First-principles data

r²SCAN+rVV10 run on BLiOs (P4/nmm, No. 129) finished: volume of the unit cell (6 atoms) = 77.76 Å³
PBEsol run on rhombohedral BiAlO3 (R3c) finished: volume of the unit cell (hexagonal axes) = 330.0 Å³, number of formula units Z = 6